## ilmenite sodium bismuthate(V) in R-3
r2SCAN results
volume of the conventional unit cell (hexagonal axes, Z = 6): 429.6 Å³

## Zn5Se3Te2 in R3m
PET-OMAD-S (machine-learned potential) results
volume of the conventional unit cell (hexagonal axes): 738.2 Å³
number of formula units Z: 3

## Cs5C16 in R-3m
r²SCAN+rVV10 results
volume of the conventional unit cell (hexagonal axes, 63 atoms): 1672 Å³

## InBN2 in P3m1
PBE results
volume of the conventional unit cell: 42.72 Å³
number of atoms in the cell: 4

## Hg2SeTe in R3m
PBEsol results
volume of the conventional unit cell (hexagonal axes): 758.7 Å³
number of formula units Z: 6

## MgCdZn2O4 in P1
r2SCAN results
volume of the conventional unit cell (24 atoms): 322.5 Å³
volume per atom: 13.44 Å³

## CsRbGeI6 in F-43m
PET-OMat-S (machine-learned potential) results
volume of the conventional unit cell: 1608 Å³
number of formula units Z: 4

## bismuth scandium oxide (BiScO3) in R3c
PBEsol results
volume of the conventional unit cell (hexagonal axes, 30 atoms): 405.4 Å³